Computed values

| Crystal | Symmetry | Method | Result |
|---|---|---|---|
| HfGeS | #129 | PET-OMAD-S (machine-learned potential) | unit cell volume 101.5 Å³; number of atoms in the cell 6 |
| CuCdAlS₃ | #8 | DFT-HSE06 | unit-cell volume (Z = 2) 248.9 Å³ |